| formula | space group | case | experiment | functional | remark | result |
|---|---|---|---|---|---|---|
| Ca3La7Ce3N13 | R3, rhombohedral | - | - | r²SCAN | - | average volume per atom 17.3 Å³/atom |
| double perovskite La2MgZrO6 | - | - | - | r²SCAN | - | energy spacing of the two uppermost valence bands 0.00 eV |
| SrSnP | P4/nmm, tetragonal | - | - | r2SCAN + SOC | The undoped crystal's own electrons and holes change the coefficient by 10 μV/K or more up to 10²¹ per cm³ at 300 K, up to 10²¹ at 600 K and up to 10²¹ at 900 K, and the second set's often at heavier doping and lower temperature too. Those values, of which some even have their sign reversed, hang on the overlap, and on giving electrons and holes the same relaxation time. r2SCAN can close a real gap. HSE06 gives these bands no gap | Seebeck coefficient at zero doping and T = 600 K -6 uV/K |
| NaLiCO3 | P1, triclinic | (0 1 1) face, top layer Li, then Li2O, from the bulk band edges | - | r²SCAN | - | surface electron affinity 0.43 eV |
| Cs3YBi2S6 | C2/m, monoclinic | - | - | HSE | - | calculated bandgap 2.67 eV |
| Ni3Ge2Si | P21/c, monoclinic | - | - | r²SCAN | - | decomposition energy (negative if stable) 29 meV per atom; density of states at the Fermi energy 0.27 per eV per atom |
| F-43m CdS(110) on R-3 BaSnF6(01-12) | - | - | - | r2SCAN+rVV10 with HSE06 band edges | - | valence-band edge of the film above that of the substrate 4.04 eV; conduction-band edge of the film above that of the substrate -1.60 eV |
| Mg2SeBr2 | P-3m1, trigonal | - | - | rev-vdW-DF2 | without LO-TO splitting | highest-frequency Γ mode without LO–TO splitting 330 cm-1 |
| bromellite (BeO) | - | Li atom occupying a Be lattice site (Li(Be)) | - | r2SCAN with HSE06 band edges | further charges may be stable | FWHM at room temperature of the luminescence from electron capture by a centre of charge 0 0.91 eV |
| CBr3F | Pnma, orthorhombic | (1 2 1) face | - | r2SCAN+rVV10 | - | surface formation energy 0.12 J/m2 |
| CsNaPdH2 | I4mm, tetragonal | - | - | GGA-PBEsol | - | lowest q = 0 optical phonon frequency ν_opt (minus sign if imaginary) 10.45 cm-1 |
| Ba2LaRuO6 | P-1, triclinic | - | - | HSE | not the ground state | cell parameter a 6.003 Å; unit cell dimension b 6.008 Å; c 6.039 Å; density 6.533 g/cm^3; mean distance to the closest neighbouring atom 2.148 Å; minimum first-shell coordination distance d_min of O 1.948 Å |
| Gd5Y3O12 | I212121 | - | - | r²SCAN | - | incompressibility 144 GPa |
| Ag2GeS3 | Cmc21, orthorhombic | - | - | r²SCAN | - | Ag 4d orbital occupancy per atom 9.8; occupied Ag 4d band centre relative to the VBM -3.11 eV; Ge 4s orbital occupancy per atom 1.2; occupied Ge 4s band centre relative to the VBM -10.62 eV; Ge 4p orbital occupancy per atom 2.2; S 3p orbital occupancy per atom 4.7 |
| MgAl2O4 spinel | Fd-3m, cubic | O 1s photoelectron line, reference: IrO2, in space group 136 | - | r²SCAN | - | VBM-referenced binding energy (BE) 528.36 eV; ΔBE -1.64 eV; initial-state core-level shift -4.42 eV; screening contribution to ΔEB 2.78 eV |
| Y2TeS2 | Immm | holes | - | HSE06 + SOC | - | Seebeck coefficient at room temperature and a carrier concentration of 1e+18 cm⁻³ 460 uV/K; Seebeck coefficient at room temperature and a carrier concentration of 1e+19 cm⁻³ 273 uV/K; Seebeck coefficient at room temperature and a carrier concentration of 1e+20 cm⁻³ 152 uV/K; Seebeck coefficient at room temperature and a carrier concentration of 1e+21 cm⁻³ 77 uV/K |
| Zr3Al | Pm-3m | - | Young's modulus = 135 GPa (L1_2) | HSE | - | rigidity modulus μ of the isotropic aggregate 62.9 GPa; orientation-averaged Young's modulus 157 GPa; isotropic Poisson's ratio 0.247; elastic stiffness constant C11 162 GPa; elastic stiffness constant C12 74.4 GPa; elastic stiffness constant C13 74.4 GPa |
| zincblende GaAs | - | Mg–As defect pair (Mg(Ga)–As(Ga)) | - | r²SCAN | - | binding energy Eb for (As(Ga)–Mg(Ga))^{+} from As(Ga)^{2+} + Mg(Ga)^{-} (energy cost of separating the pair) 0.54 eV; binding energy Eb for (As(Ga)–Mg(Ga))^{0} from As(Ga)^{+} + Mg(Ga)^{-} (energy cost of separating the pair) 0.30 eV; binding energy Eb for (As(Ga)–Mg(Ga))^{-} from As(Ga)^{0} + Mg(Ga)^{-} (energy cost of separating the pair) 0.06 eV |
| Zr4RhSi | P4/mcc, tetragonal | - | - | r²SCAN | - | Zr 4d orbital occupancy per atom 3.0; band center ε_4d − EF of occupied Zr states -1.61 eV; Rh 4d orbital occupancy per atom 8.3; band center ε_4d − EF of occupied Rh states -2.98 eV; Si 3p orbital occupancy per atom 3.0; band center ε_3p − EF of occupied Si states -2.92 eV |
| IrS4 | P21/c, monoclinic | - | - | r2SCAN+rVV10 | - | electronic DOS at the Fermi energy 0.45 per eV per atom |
| RbPuH2Cl8 | P-1, triclinic | - | - | r2SCAN+rVV10 | - | average volume per atom 27.9 Å³/atom |
| La2ZrPt4Ge3 | P-4m2, tetragonal | - | - | r²SCAN | - | Im ε_inter at ħω = 0.5 eV 75; Im ε_inter at ħω = 0.75 eV 44; Im ε_inter at ħω = 1 eV 21; Im ε_inter at ħω = 1.25 eV 17; Im ε_inter at ħω = 1.5 eV 16; Im ε_inter at ħω = 2 eV 13 |
| YZrCu4Si4 | P4/mmm, tetragonal | - | - | r²SCAN | - | lightness (L*) 78; CIELAB a* -1; CIELAB b* (+ yellow, − blue) 4; chroma C* 4 |
| C14H13BrF4N2O | P-1, triclinic | - | - | r2SCAN+rVV10 | - | nearest-neighbour H–O distance 1.04 Å; nearest-neighbour C–H distance 1.09 Å; nearest-neighbour C–F distance 1.33 Å; nearest-neighbour C–N distance 1.33 Å; nearest-neighbour C–O distance 1.33 Å; first-neighbor distance r(C–C) 1.38 Å |
| Hf3Pt4 | I4/mmm, tetragonal | - | - | PET-OMAD-S (machine-learned potential) | - | ΔHf -0.95 eV/atom |
| Ama2 Sr2GeSe4(100) on Pnma MoO3(100) | - | - | - | r2SCAN+rVV10 with HSE06 band edges | - | valence-band edge of the film above that of the substrate 2.49 eV; conduction-band edge of the film above that of the substrate 1.92 eV |
| Y2AlSe | Cmcm, orthorhombic | - | - | r²SCAN | - | lightness (L*) 70; CIELAB a* -2; CIELAB b* (+ yellow, − blue) 10; chroma C* 11 |
| Ti4Bi2Sb5As | Amm2, orthorhombic | +2.4% biaxial strain in the (010) plane, other dimensions held | - | PET-OMat-S (machine-learned potential) | - | lowest q = 0 optical phonon frequency ν_opt (minus sign if imaginary) 56.37 cm-1 |
| Pb4SnSe2Te3 | Cm, monoclinic | (0 1 0) face, 8.9 Å film | - | HSE | - | calculated bandgap 1.37 eV |
| Au4Ga3Sb3 | P3m1 | - | - | r²SCAN | - | Au 5d PDOS at EF (states/eV/Au atom) 0.11; Ga 4s PDOS at EF (states/eV/Ga atom) 0.13; Ga 4p PDOS at EF (states/eV/Ga atom) 0.24; Sb 5s PDOS at EF (states/eV/Sb atom) 0.052; Sb 5p PDOS at EF (states/eV/Sb atom) 0.47 |
| NaMg2In2Cl7 | C2/m, monoclinic | - | - | r2SCAN+rVV10 shifted to the HSE06 gap | - | long-wavelength refractive index 1.88; clamped-ion dielectric permittivity ε(∞) 3.52; n(589 nm) 1.94; Δn (long-wavelength limit) 0.014; birefringence Δn at 589 nm 0.017; Abbe value 21 |
| GaTeCl | Pnnm, orthorhombic | - | - | a photovoltaic cell's simulation (drift-diffusion, with HSE06's gap and AMSET on r2SCAN's bands) | - | ηPV (520 nm laser illumination) 0.00 % |